First-principles data

YMgAg4Al2 [R-3m] by r2SCAN → Al-site Vzz 1.32 ×10²¹ V/m², ηQ(Al) 0.00, Al NQCC (absolute value) 4.67 MHz, highest Al NQR frequency 1.40 MHz
UNi2SiC [Cmcm] by r2SCAN → C-site Vzz -0.93 ×10²¹ V/m², ηQ(C) 0.90
Sr2LaCu3O6 [P4/mmm] by r2SCAN+U → Sr-site Vzz 5.96 ×10²¹ V/m², ηQ(Sr) 0.00, Sr NQCC (absolute value) 44.0 MHz, highest Sr NQR frequency 7.33 MHz, La-site Vzz -14.4 ×10²¹ V/m², ηQ(La) 0.00
CaYPd2Si4 [Amm2] by r2SCAN → Ca-site Vzz 1.44 ×10²¹ V/m², ηQ(Ca) 0.19, Ca NQCC (absolute value) 1.42 MHz, highest Ca NQR frequency 0.303 MHz, Y-site Vzz 4.55 ×10²¹ V/m², ηQ(Y) 0.36
BaMnPdAs2 [I-4m2] by r2SCAN → Ba-site Vzz -2.77 ×10²¹ V/m², ηQ(Ba) 0.00, Ba NQCC (absolute value) 15.8 MHz, highest Ba NQR frequency 7.91 MHz, Mn-site Vzz 2.45 ×10²¹ V/m², ηQ(Mn) 0.51
FeGa2Se4 [P-42m] by r2SCAN → Fe-site Vzz 13.7 ×10²¹ V/m², ηQ(Fe) 0.04, Ga-site Vzz 0.143 ×10²¹ V/m², ηQ(Ga) 0.77, Ga NQCC (absolute value) 0.591 MHz, highest Ga NQR frequency 0.324 MHz
FeRhIrPt [Pmmm] by r2SCAN → Fe-site Vzz -1.00 ×10²¹ V/m², ηQ(Fe) 0.89, Rh-site Vzz -1.94 ×10²¹ V/m², ηQ(Rh) 0.16
CrRhAsO6 [P-31c] by r2SCAN+U → As-site Vzz 1.43 ×10²¹ V/m², ηQ(As) 0.00, As NQCC (absolute value) 10.7 MHz, highest As NQR frequency 5.36 MHz, O-site Vzz -10.8 ×10²¹ V/m², ηQ(O) 0.99